Simulation summary

crystal  space group  method  result
Al2 Ru3 Zr1  P4/mmm  r²SCAN  unit cell volume 87.96 Å³; number of atoms in the cell 6
Al1 In1 Sb2  P-4m2  LAK  unit cell volume 135.8 Å³; number of formula units Z 1
L12 TiNi3  Pm-3m  TM  unit cell volume (Z = 1) 45.30 Å³
Al4 Ca2 Ga3 Zn1  P-4m2  GGA-PBEsol  unit cell volume 194.5 Å³; number of atoms in the cell 10; volume per atom 19.45 Å³